Calculated properties

| Formula | Symmetry | Functional | Remark | CBM effective mass [m0] |
|---|---|---|---|---|
| BaPr2CoS5 | I4/mcm | r2SCAN | - | 2.10 |
| La₁₂Sn₅S₂₈ | P1 | r2SCAN+rVV10 | - | 9.20 |
| Cd₂SiTe₄ | I4̄2m | HLE17 | - | 0.23 |
| AgCoPtO₄ | Imma | r2SCAN+U | - | 1.20 |
| BaNiTeO₆ | P312 | r2SCAN+U | - | 2.20 |
| C24H44N2O4 | P-1 | r2SCAN+rVV10 | - | 8.40 |
| GdCuF6 | R-3m | MS-PBEl | doubtful | 1.13 |
| C₁₈H₁₀Cl₂O₂Se₂ | P1̄ | rVV10 | doubtful | 5.25 |
| Cs2ZnSn | Cmcm | r2SCAN | - | 0.72 |
| C17H16Cl2N2 | P-1 | r2SCAN+rVV10 | - | 7.40 |
| FrCu(SO₄)₂ | P1̄ | r2SCAN | - | 30.00 |
| TbCrO4 | I41/a | r2SCAN+U | - | 2.10 |
| YNb₃Se₆ | P6₃/mcm | r2SCAN | - | 0.51 |
| α-BaCu₂Se₂ | - | PBEsol | - | 0.14 |
| C₉H₉Cl₂NO | P1̄ | r2SCAN+rVV10 | - | 4.20 |
| NiAsO2 | P1 | r2SCAN+U | - | 1.90 |